crystal  symmetry  system  theory  remark  result
ZrSSe  P2₁/m  -  LDA  -  formation energy from the elements -1.53 eV per atom
Zr₃Ta₂Ga₃  P6₃/mcm  -  r²SCAN  -  shear modulus μ 91.4 GPa; E-modulus 227 GPa; lateral contraction ratio ν 0.24; D_calc 9.35 g/cc; bulk modulus 145 GPa; A_U 0.13
Pd₅Al₃  Pbam  -  r²SCAN  -  average self-force constant of Pd 134 N/m; average self-force constant of Al 109 N/m
Zr₂CP  P6₃/mmc  -  r²SCAN  -  imaginary part of the interband dielectric function at 0.5 eV 11; imaginary part of the interband dielectric function at 0.75 eV 5.6; imaginary part of the interband dielectric function at 1 eV 6.9; imaginary part of the interband dielectric function at 1.25 eV 10; imaginary part of the interband dielectric function at 1.5 eV 13; imaginary part of the interband dielectric function at 2 eV 14
La₃Ag₂Ga₄  C2/m  -  r²SCAN  -  44 component of the elastic stiffness tensor in Voigt notation 38.3 GPa; 55 component of the elastic stiffness tensor in Voigt notation 29.3 GPa; 66 component of the elastic stiffness tensor in Voigt notation 45.4 GPa; 15 component of the elastic stiffness tensor in Voigt notation -14.2 GPa; 25 component of the elastic stiffness tensor in Voigt notation 0.8 GPa; 35 component of the elastic stiffness tensor in Voigt notation -16.9 GPa
Y₃IrAl₃SnGe  P6̄  -  r²SCAN  metallic, and in good metals electrons carry most of the heat  Pugh's ratio B/G 1.41; longitudinal speed of sound 5.33 km s⁻¹; transverse wave speed c_T 3.22 km s⁻¹; average sound velocity 3.56 km s⁻¹; T_D 385 K; minimum lattice thermal conductivity κ_min 0.87 W m⁻¹ K⁻¹
AgC₂N₃  Cmcm  uniaxial strain ε = -1% along [001]  TASK  doubtful  hole effective mass (harmonic mean over directions) 1.066 m_e
ScAl₇N₈  Cm  -  r²SCAN  -  phonon cutoff frequency 894 cm⁻¹; maximum longitudinal phonon frequency at the Gamma point 894 cm⁻¹; mean phonon frequency 507 cm⁻¹; Debye temperature from the mean phonon frequency 973 K; widest phononic band gap 15 cm⁻¹; energy of zero-point lattice vibrations 94.3 meV atom⁻¹
Cs₂PdAuO₄(010)  Amm2  13.0-Å-thick slab  r2SCAN+D3(BJ)  -  surface energy γ 0.27 J/m2
Y₄MgGa₁₂  Im3̄m  -  r²SCAN  -  B_0 75 GPa
ZrPd₂O₆  P3̄1m  -  mBJ  doubtful  hole effective mass (harmonic mean over directions) 1.503 m_e
Al₈GeO₁₄  Pmc2₁  -  HSE06  -  theoretical minimum vertical gap between the valence and conduction bands 3.87 eV; theoretical band gap with SOC 3.87 eV
double perovskite Sr₂FeSbO₆  P2₁/c  -  r2SCAN+U  -  electron effective mass at 7° from c* 2.0 m_e; electron effective mass along b 2.9 m_e; electron effective mass in a direction tilted 7 degrees from the a axis 3.0 m_e
Zn₄SnTe₅  Imm2  -  EV93  -  theoretical minimum direct energy gap 1.590 eV
SnS₂(110)  Ibam  -  r2SCAN+rVV10  -  surface energy γ 0.12 J/m2
NaRuIrP₂  I4̄m2  -  HSE06  -  theoretical band gap with SOC 0.00 eV
ZnInGaSe₃Te  P1  -  PBEsol  doubtful  average high-frequency dielectric constant 8.669; directionally averaged long-wavelength refractive index 2.944
ZrMnIr  Imma  -  r²SCAN  -  DOS at E_F with SOC 0.64 per eV per atom; binding energy per atom relative to free atoms (SOC included) 5.78 eV per atom
Cs₂Sn₂ICl₅  Amm2  -  r2SCAN+rVV10  -  mean energy of the filled iodine 5p states measured from the valence band edge -2.84 eV; number of electrons in occupied 3p states per Cl atom 5.5; mean energy of the filled chlorine 3p states measured from the valence band edge -3.92 eV
W₂MoSe₂S₄  P6̄m2  Nb(Mo), in the growth regime where the defect forms most readily  r2SCAN+rVV10 with HSE06 band edges  -  E_f(q = 0, E_F = E_VBM) 0.85 eV; E_f(q = -1, E_F = E_VBM) 0.96 eV
Sc₂WRh₉  P4/mmm  -  r²SCAN  -  Bader volume averaged over Sc sites 9.3 Å^3; Bader volume averaged over W sites 12.8 Å^3; Bader volume averaged over Rh sites 15.9 Å^3
Cs₄Y₃NpTe₈  R3̄m  -  r2SCAN+rVV10 shifted to the HSE06 gap  -  refractive index in the long-wavelength limit 2.44; ion-clamped dielectric constant 5.94; RI at 589 nm 2.74; long-wavelength birefringence 0.159; refractive-index anisotropy at 589 nm 0.328; direct-transition absorption onset at α = 1 × 10⁴ cm⁻¹ 1.89 eV
ZnTa₂O₆  C2/m  conduction electrons  r2SCAN+SOC  -  thermoelectric power (TEP) at room temperature with doping of 1e+18 per cubic centimetre -744 μV K⁻¹; thermoelectric power (TEP) at room temperature with doping of 1e+19 per cubic centimetre -546 μV K⁻¹; thermoelectric power (TEP) at room temperature with doping of 1e+20 per cubic centimetre -350 μV K⁻¹; thermoelectric power (TEP) at room temperature with doping of 1e+21 per cubic centimetre -169 μV K⁻¹
hexagonal perovskite Ba₃MgSb₂O₉  -  v(Mg), in the growth regime where the defect forms most readily  r2SCAN with HSE06 band edges  -  E_f(q = +4, E_F = E_VBM) 2.64 eV; E_f(q = +2, E_F = E_VBM) 2.85 eV; E_f(q = -1, E_F = E_VBM) 5.07 eV; E_f(q = -2, E_F = E_VBM) 6.19 eV
amorphous Sn57Zn26Ge17 oxide  -  -  r2SCAN+rVV10  a learned potential made the glass  material density 6.100 g/cc; E-modulus 122.018 GPa; mean number of nearest neighbours around a cation 5.361; average distance between bonded atoms 2.020 angstrom; formation energy per atom (E_form) -1.710 eV per atom
L12 ZrRh3  Pm-3m  -  r²SCAN  -  electron-phonon coupling strength 0.43; percentage of the electron-phonon coupling constant λ from the three lowest branches 25 %; superconducting transition temperature 0.63 K; anisotropic T_c 0.61 K; critical temperature T_c estimated with McMillan's equation 0.69 K; superconducting transition temperature from the Allen–Dynes formula 0.70 K
TiNbAuAl  Pmmm  -  r²SCAN  -  real permittivity ε′ at 633 nm -1.5; dielectric loss factor ε″ at 633 nm wavelength 16
BaCa₂Mg  P4mm  -  r²SCAN  -  energy width ΔE of the hyperbolic window 0.00 eV; average interband contribution to Im(ε) in the 800–2500 nm range 37
HgBr  I4/mmm  -  evGW@r2SCAN  -  theoretical electronic band gap 4.14 eV
ZrTeS  R3m  -  r2SCAN+rVV10  -  imaginary part of the interband dielectric function at 3 eV 5.2; imaginary part of the interband dielectric function at 5 eV 8.3
Zr2Pd on ZnO(10-10)  -  -  r²SCAN  -  interface energy per unit area -2.22 J/m2
Mg₂Pd₃Au  Cmmm  -  r²SCAN  -  formation energy from the elements -0.61 eV per atom